crystal; space group; method; remark; bulk over shear modulus; longitudinal sound speed [km/s]; transverse sound speed [km/s]; mean sound speed [km/s]; Debye temperature [K]; minimum lattice thermal conductivity [W/(m K)]
NdFeO3; Pnma; r2SCAN+U; -; 2.15; 6.58; 3.52; 3.93; 512; 1.5
MnMo₂O₈; P-1, No. 2; r2SCAN+U+rVV10; -; 1.26; 4.48; 2.78; 3.07; 393; 1.0
HgCd₂; I4/mmm, No. 139; r²SCAN; metallic, and in good metals electrons carry most of the heat; 3.86; 2.52; 1.11; 1.25; 131; 0.33
TiTa4S8; P63/mmc; r²SCAN; metallic, and in good metals electrons carry most of the heat; 1.24; 4.87; 3.04; 3.35; 378; 0.88
La₄Bi₂Te; I-42d, No. 122; r2SCAN+rVV10; metallic, and in good metals electrons carry most of the heat; 2.03; 3.46; 1.89; 2.10; 195; 0.39
Cr₄Ga₂CN; P-3m1, No. 164; r²SCAN; metallic, and in good metals electrons carry most of the heat; 1.36; 6.53; 3.97; 4.39; 577; 1.6
La4Co3FeO12; P-1; r2SCAN+U; -; 2.26; 6.35; 3.35; 3.75; 494; 1.4
Ga₂SbSe₄; P4/nnc, No. 126; r2SCAN+rVV10; -; 1.23; 3.28; 2.05; 2.26; 226; 0.46
VCr₂Ir₅; Immm, No. 71; r²SCAN; metallic, and in good metals electrons carry most of the heat; 1.53; 5.67; 3.35; 3.71; 462; 1.2
CaInBi₂; P4/mmm, No. 123; r2SCAN+rVV10; metallic, and in good metals electrons carry most of the heat; 3.43; 2.78; 1.28; 1.44; 140; 0.32
YCuZrS4; Imma; r²SCAN; -; 2.14; 5.46; 2.93; 3.27; 349; 0.81
BaCrN₃; P2₁/m, No. 11; r²SCAN; metallic, and in good metals electrons carry most of the heat; 1.87; 5.43; 3.03; 3.37; 407; 1.1